Calculated properties

| formula | space group | functional | result |
|---|---|---|---|
| ThLi₂F₆ | I4/m | HSE06 | ΔH$_{f}$ -3.70 eV atom⁻¹ |
| D0a NbPt$_{3}$(001) | - | learned potential, on a structure that it relaxed and DFT didn't | ΔE$_{ads}$ of C* (MLFF energy, MLFF-optimised geometry) 2.74 eV; adsorption energy E$_{ads}$ of CO (structure optimized and energy computed with a machine-learning interatomic potential) -1.27 eV; ΔE$_{ads}$(C) − ΔE$_{ads}$(CO) (MLIP energies, MLIP-relaxed geometry) 4.01 eV |